Computed values

DFT (PBEsol) predicts that CuAl3P2Se2 (P-4m2) (remark: doubtful) has a mean electronic relative permittivity of 8.285 and a long-wavelength refractive index (mean over directions) of 2.878.

DD-RSH-CAM predicts that Er on the In site in ZnInGaO4 (indium gallium zinc oxide) (R3m, No. 160) (remark: 4f levels left out) has a transition level above valence band (+1/0) of 1.06 eV and a transition level below conduction band (+1/0) of 3.41 eV.

r2SCAN+rVV10 gives Ca4GeSe5 (I4, No. 79) a mean on site force constant (Ca) of 80 N/m, a mean on site force constant (Ge) of 58 N/m and a mean on site force constant (Se) of 83 N/m.

r2SCAN+rVV10 gives Sc2Rb3Cl9 (R-3c, No. 167) an electron density of states mass of 14 m_e, an effective density of conduction states at 300 K of 1.4e+21 per cm³, a distance to the next conduction band of 0.00 eV, a hole mass of 2.0 m_e, a hole density of states mass of 1.8 m_e and an effective density of valence states at 300 K of 6.1e+19 per cm³.

DFT (r2SCAN) predicts that Mo14VTi (Cmmm, No. 65) has a reflectance (450 nm) of 58 %, a reflectance (550 nm) of 60 %, a reflectance (633 nm) of 61 % and a reflectance (650 nm) of 62 %.

DFT (r2SCAN) predicts that Ag12Ga6Al (R-3) has a states at the Fermi level per eV per atom of its element (Ag 4d) of 0.052, a states at the Fermi level per eV per atom of its element (Ga 4s) of 0.10, a states at the Fermi level per eV per atom of its element (Ga 4p) of 0.36 and a states at the Fermi level per eV per atom of its element (Al 3p) of 0.54.

RPA@r2SCAN predicts that InAlBP3 (P3m1) has a formation energy of -0.20 eV/atom.

SOGGA gives Zn on the Mg site in Ga2NbMg (P4/mmm, No. 123) (on 1 of 8 sublattice sites) a density of states within about 0.4 eV of the Fermi level of 0.565 states/eV per atom.